Simulation summary

Rb4H2O2BrCl in #6 by HSEsol => volume of the unit cell (Z = 1) 245.2 Å³
ordered PbZr0.5Ti0.5O3 in #99 by rVV10 => volume of the unit cell 141.3 Å³, number of atoms in the cell 10
CrB-type AlHf in #63 by PET-OMat-S (machine-learned potential) => volume of the unit cell (Z = 4) 152.3 Å³
AlHfC2 in #123 by DFT-PBE => volume of the unit cell (Z = 1) 46.14 Å³, volume per atom 11.54 Å³
rhombohedral cesium tribromogermanate in #160 by r²SCAN+D3 => volume of the unit cell (hexagonal axes, Z = 3) 530.2 Å³, volume per atom 35.35 Å³
Zn3Pt4Sc2 in #12 by PET-OMat-S (machine-learned potential) => volume of the unit cell (Z = 2) 286.8 Å³
NiCu3RuCoW2 in #12 by hybrid DFT (HSE06) (remark: doubtful) => volume of the unit cell (16 atoms) 207.3 Å³, volume per atom 12.96 Å³
ordered In0.8Al0.2P in #119 by GFN1-xTB (tight binding) => volume of the unit cell 507.5 Å³, number of atoms in the cell 20
LiPbAs in P42/mmc by DFT-PBE => volume of the unit cell 173.1 Å³, number of formula units Z 2
wurtzite cadmium monoxide by DFT (r2SCAN) => volume of the unit cell (4 atoms) 64.96 Å³
MgSrSSe in #160 by SevenNet-l3i5 (machine-learned potential) => volume of the unit cell (hexagonal axes) 289.4 Å³, number of formula units Z 3, volume per atom 24.11 Å³
ordered Hf0.25Ti0.75O2 in #115 by MACE-MPA-0 (machine-learned potential) => volume of the unit cell (12 atoms) 126.9 Å³, volume per atom 10.57 Å³